| Formula | Space group | Method | Result |
|---|---|---|---|
| Sn2TaS2Se4 | Cm, No. 8 | HSE06+D3(BJ) | unit cell volume 422.8 Å³; number of atoms in the cell 18 |
| InB3P4 | P-43m | rSCAN | unit cell volume (Z = 1) 118.5 Å³ |
| PdBi | Cmc2_1, No. 36 | PET-MAD-S 1.6 (machine-learned potential) | unit cell volume 687.9 Å³; number of formula units Z 16 |
| SnNi3Sb5 | P2/m, No. 10 | r2SCAN meta-GGA | unit cell volume 378.5 Å³; number of formula units Z 2; volume per atom 21.03 Å³ |
| CoPtV2Si4 | Pm | DFT-LDA | unit cell volume 102.5 Å³; number of atoms in the cell 8 |
| InCu2LaBa2O7 | Pmm2, No. 25 | MACE-MPA-0 (machine-learned potential) | volume of the unit cell (13 atoms) 200.2 Å³; volume per atom 15.40 Å³ |
| LuBr2 | Fm-3m, No. 225 | DFT (PBEsol) | volume of the unit cell (12 atoms) 311.5 Å³ |
| 2H-cuprous aluminate | - | DFT (PBEsol) | cell volume 79.42 Å³; number of atoms in the cell 8 |